DFT results

crystal & space group & theory & result \\
\hline
InGa2AlO6 & C2/c & r2SCAN with independent particles and HSE06's gap, at 589 nm & birefringence at 589 nm (if below the direct band gap) 0.044; real part of the refractive index at 589 nm (provided the direct gap exceeds the photon energy) 1.87 \\
monoclinic Ba3NI3 & C2/m, no. 12 & r2SCAN+rVV10 & energy above the convex hull 0.0 meV/atom; cohesive energy 3.97 eV/atom; mass density 4.76 g/cc; formation energy with SOC -1.696 eV/atom \\